Simulation summary

Calculations on monoclinic AlVO$_3$ (P2$_1$/m, #11) with PET-OMat-S (machine-learned potential) (remark: not the ground state) yield a cell volume (Z = 2) of 113.0 Å³ and a volume per atom of 11.30 Å³.